[G0W0@r²SCAN] Li5Te4I [#139], start: r²SCAN: G0W0 hole lifetime at 2 eV = 1.3 fs, inelastic scattering length of holes at 2 eV in the G0W0 approximation = 0.5 nm, λ_IMFP of electrons at an energy of 5 eV (G0W0) = 5.0 nm